Calculated properties

At the r2SCAN shifted to the HSE06 gap level, ScBa3B9O18 [No. 176] shows an absorption threshold for vertical transitions at α = 1 μm⁻¹ of 7.52 eV, a calculated absorption onset energy minus bandgap of 0.19 eV, an absorption threshold for vertical transitions at α = 10 μm⁻¹ of 7.71 eV, an absorption coefficient at 589 nm from direct transitions of 0.00 per μm and an ideal solar conversion efficiency of a 0.5 micron thick PV cell without phonon-assisted absorption of 0.0 %.